First-principles data

formula  symmetry  system  theory  remark  bulk modulus [GPa]
ordered Cs₁.₅Li₁.₅As  R3̄m, No. 166  -  PBEsol  -  16
Th3SiPON  R3m  -  r2SCAN  -  118
ordered AgSn₀.₅Ge₀.₅Se₂  Pmn2₁, No. 31  -  r²SCAN+rVV10  -  41
Ag₃Al₅La₂  Ibam, No. 72  -  r2SCAN  -  81
SSb₃Sc₄  Cmmm, No. 65  -  PBEsol  -  78
NiRhScSi₂  I4̄m2, No. 119  -  SevenNet-l3i5 (machine-learned potential)  -  154
ordered CaHgSi₀.₅Ge₀.₅  P6̄m2, No. 187  -  LDA  -  57
AlMg₆Sn  P4/mmm, No. 123  -  PET-MAD-S 1.6 (machine-learned potential)  -  45
BFO₃Pb₂  P6₃/m, No. 176  -  r2SCAN  -  33
BCoMgPt₂  P4/mmm, No. 123  fixed MgCoNi₂B cell  r2SCAN  doubtful: the run may have ended in a false, metastable or unconverged electronic or spin state  358
CSi₁₂Ti₂₀  P2/m, No. 10  -  r2SCAN  -  154
Cl₆LiRb₂Tl  Fm3̄m, No. 225  -  r²SCAN+rVV10  -  27
ordered Ba₀.₅Ca₀.₅Zn  R3m, No. 160  -  PBEsol  -  20
ordered Hf₀.₅Ti₀.₅NiCuGa  P4̄m2, No. 115  -  r2SCAN  -  166
W2Ni3Pt4  C2/m  -  r2SCAN  -  286
BaBiO₆Ru  P312, No. 149  -  r2SCAN  -  86
Fe11O12  P-1  -  r²SCAN+U  -  172
Ca₅Nb₃O₁₂  P1̄, No. 2  -  r2SCAN  -  151
TiNi15Sn4  P4/mmm  -  r2SCAN  -  192
Bi₄Pt₃  C2/m, No. 12  -  r2SCAN  -  82
Fe2Co3Al  Cmmm  -  r2SCAN  -  205
YAgIn  P-6m2  -  r2SCAN  -  72
C₄PtTh₆  Cmcm, No. 63  -  r²SCAN+rVV10  -  114
Zr4ZnGa  I422  -  r2SCAN  -  107
Al₄As₅In₂Sb  P3m1, No. 156  -  r2SCAN  -  65
Ni₃Rh₂  I4/mmm, No. 139  -  PBEsol  -  239
NiRhSe₄  P2/m, No. 10  -  r²SCAN+rVV10  -  66
La4SnBi2Te  I-4m2  -  r²SCAN+rVV10  -  54
CrLi₄O₆Pa  C2, No. 5  -  r²SCAN+U  -  95
In₄La₄O₁₁  P1, No. 1  -  r2SCAN  -  124
HoNiSn  Pnma, No. 62  -  r2SCAN  -  100
Nb₂Ta₃W₃  Immm, No. 71  -  r2SCAN  -  232